Computed values

[r2SCAN meta-GGA] rhombohedral Pt6SiY2 (R-3m, #166): unit cell volume (hexagonal axes) = 474.9 Å³, number of atoms in the cell = 27, volume per atom = 17.59 Å³
[AM05] hexagonal NiO3Sr (P63mc, #186): unit cell volume (Z = 2) = 118.5 Å³
[DFT (PBEsol)] Co2PtAl3 (P3m1): unit cell volume (Z = 1) = 82.12 Å³
[r2SCAN meta-GGA] tetragonal Ca2MgPd13Si2 (P4mm, #99): unit cell volume = 289.3 Å³, number of atoms in the cell = 18
[DFT (PBE)] hexagonal CSi (P-6m2, #187): unit cell volume (Z = 1) = 18.28 Å³
[HSE12] trigonal ordered MgS0.25Se0.25Te0.5 (P3m1, #156): unit cell volume (8 atoms) = 228.9 Å³
[DFT (PBE)] VMoSi2 (Pmmm): unit cell volume = 55.00 Å³, number of atoms in the cell = 4
[r2SCAN meta-GGA] cubic AsLi4P3Zn4 (P-43m, #215): unit cell volume = 190.6 Å³, number of formula units Z = 1
[BEEF-vdW] delafossite CuGaO2 (R-3m, #166): unit cell volume (hexagonal axes, 12 atoms) = 138.8 Å³
[HSE06 hybrid DFT] monoclinic As4Mg2Sr3 (C2/m, #12): unit cell volume (Z = 2) = 478.3 Å³
[optB88-vdW] Sc2HfZrTi4Sb4 (Amm2): unit cell volume = 501.7 Å³, number of formula units Z = 2
[MACE-MPA-0 (machine-learned potential)] tetragonal CrCu2Fe5 (I4/mmm, #139): unit cell volume = 187.5 Å³, number of formula units Z = 2, volume per atom = 11.72 Å³
[optPBE-vdW] orthorhombic Ni3Pd (Fmmm, #69): unit cell volume (Z = 4) = 195.5 Å³, volume per atom = 12.22 Å³
[DFT (PBEsol)] Al2CuO4 spinel: unit cell volume = 527.3 Å³, number of atoms in the cell = 56
[PET-OMat-S+D3(BJ) (machine-learned potential)] tetragonal AsCaMg2N (P4/mmm, #123): unit cell volume = 83.66 Å³, number of formula units Z = 1
[DFT (PBEsol)] tetragonal InLaSc2 (P4/mmm, #123): unit cell volume = 100.1 Å³, number of atoms in the cell = 4
[r²SCAN+rVV10] hexagonal H5InO7P2 (P63mc, #186): unit cell volume = 323.1 Å³, number of formula units Z = 2
[HSE06 hybrid DFT] Zn2OS (Pmmn): unit cell volume (Z = 2) = 109.0 Å³
[MACE-MPA-0 (machine-learned potential)] monoclinic Co2Cu (P2/m, #10): unit cell volume (Z = 2) = 67.55 Å³
[DFT (PBEsol)] tetragonal Al2CuIr (P4/mmm, #123): unit cell volume (4 atoms) = 52.60 Å³, volume per atom = 13.15 Å³
[SG4] tetragonal AlCa4Cu6InSn8 (I-42m, #121): unit cell volume = 862.3 Å³, number of formula units Z = 2
[rSCAN] tetragonal S2Si (I-42d, #122): unit cell volume = 267.2 Å³, number of atoms in the cell = 12
[PET-MAD-S 1.6 (machine-learned potential)] tetragonal Ge2HfNb2Ta (I4mm, #107): unit cell volume (Z = 2) = 210.6 Å³
[r2SCAN meta-GGA] cubic BiPV6 (F4132, #210): unit cell volume = 889.6 Å³, number of formula units Z = 8, volume per atom = 13.90 Å³